First-principles data

Task: estimate the r²SCAN result for CdCa$_2$Se$_2$F$_2$ [P$\bar{4}$m2] (remark: doubtful: two programs disagree under PBEsol).
Answer: extraordinary minus ordinary refractive index -0.173